{"compound": "Co5In2Ni", "space_group": "R3m", "method": "PBEsol+DMFT", "largest lasting moment of a d shell in the paramagnet [μB]": 1.180, "largest instantaneous moment of a d shell [μB]": 1.740, "mass enhancement of the quasiparticles": 2.639}
{"compound": "MgNiSi", "space_group": "P4/nmm", "system": "(100) face, 7.7 Å film", "method": "PBEsol+DMFT", "largest lasting moment of a d shell in the paramagnet [μB]": 0.042, "largest instantaneous moment of a d shell [μB]": 0.948, "mass enhancement of the quasiparticles": 1.098}